Task: estimate the r²SCAN result for ZnGa2TeS3 (P1, #1) (remark: signs depend on the cell's orientation).
Answer: clamped-ion electro-optic coefficient r63 2.92 pm/V, clamped-ion electro-optic coefficient r41 2.85 pm/V, clamped-ion electro-optic coefficient r52 2.87 pm/V, clamped-ion electro-optic coefficient r11 1.12 pm/V, clamped-ion electro-optic coefficient r53 0.93 pm/V and clamped-ion electro-optic coefficient r31 0.88 pm/V

Q: What does r²SCAN give for NbRhIrCu (F-43m, #216)?
A: The unscreened Drude plasma energy is 2.90 eV, the first (lowest) plasmon energy is 14.25 eV, the solar absorptance at zero transmittance is 40 %, the VLT (10 nm film) is 16 % and the mean imaginary part of the interband dielectric function from 800 to 2500 nm is 49.

Q: What does r²SCAN give for Li6Pb2O7 (P-1, #2)?
A: The E_f is -1.7 eV atom⁻¹.

Task: estimate the HSE result for a NbW(110) slab (Amm2, #38) (t_film = 8.3 Å).
Answer: workfunction 3.9 eV

Task: estimate the HSE06 + spin-orbit coupling result for holes in Cu2HgSnS4 (Pmn21).
Answer: thermoelectric power (TEP) at 300 K with doping of 1e+18 per cubic centimetre 494 uV/K, thermoelectric power (TEP) at 300 K with doping of 1e+19 per cubic centimetre 304 uV/K, thermoelectric power (TEP) at 300 K with doping of 1e+20 per cubic centimetre 158 uV/K and thermoelectric power (TEP) at 300 K with doping of 1e+21 per cubic centimetre 62 uV/K

Q: What does HSE give for LaNb2Ru3 (P4/mmm, #123) (under biaxial strain of +2.4% in the (100) plane, other dimensions fixed) (remark: without LO-TO splitting)?
A: The highest-frequency Γ mode without LO–TO splitting is 281 cm^-1.

Task: estimate the r²SCAN+rVV10 result for Rb2UO2I4 (C2/m, #12).
Answer: density-of-states mass of conduction electrons 34 m_e, effective density of states in the conduction band at 300 K 5e+21 per cm³, energy separation to the next conduction band 0.02 eV, hole effective mass 1.3 m_e, hole density-of-states effective mass 2.6 m_e and N_v at 300 K 1e+20 per cm³

Task: estimate the r²SCAN result for SrAuZn (P-6m2, #187).
Answer: R(450 nm) 59 %, R(550 nm) 56 %, R(633 nm) 54 % and R(650 nm) 56 %

Task: estimate the r²SCAN result for DyTa7O19 (P-6c2, #188).
Answer: modulus of rigidity 58 GPa and E 159 GPa

Task: estimate the r²SCAN result for Cu5AlP (P4/mmm).
Answer: absorptive part of the interband relative permittivity at 3 eV 9.6 and absorptive part of the interband relative permittivity at 5 eV 7.3

Q: What does r²SCAN with HSE06's shift give for a-TiHfTaOx (Ti:Hf:Ta = 62:30:8) (remark: a learned potential made the glass)?
A: The calculated Tauc gap is 3.996 eV and the refractive index n at λ = 633 nm is 2.278.

Task: estimate the a learned potential result for amorphous La49Si39Al12 oxynitride with 31% N.
Answer: dens. 4.832 g/cm^3, atom density 68.513 atoms/nm³ and average coordination number of the cations 5.522